At the GGA-PBEsol level, Ba$_{2}$NiP$_{2}$ in I4/mmm (under 3 GPa pressure) shows a magnetic moment per atom of 0.11 μB per atom.
According to r²SCAN+rVV10, Ba$_{7}$Al$_{2}$Se$_{9}$ in P312 has a magnetic moment per atom of 0.00 μB per atom.